SrLaCuS3 (Pnma) by DFT-r2SCAN => C44 40.4 GPa, C55 43.6 GPa, C66 32.9 GPa
USb (P63/mmc), started as wurtzite by DFT-PBEsol (remark: without LO-TO splitting) => ω_max(Γ) 162 1/cm
CuBSe₂(101) deposited on CaF₂(110) by r²SCAN+rVV10 => work per unit area to separate the interface into two free surfaces 0.438 J/m^2, shortest interatomic distance across the interface 2.06 Å, dipole potential step across the interface 1.34 eV
PtGeSe₄ (C2/m) by r²SCAN+SOC => valence-band spin splitting 0.00 meV, valence-band linear Rashba/Dresselhaus spin-splitting coefficient 0.00 eV Å, energy separation of the spin-split conduction bands 0.00 meV, spin-splitting parameter α of the conduction band 0.00 eV Å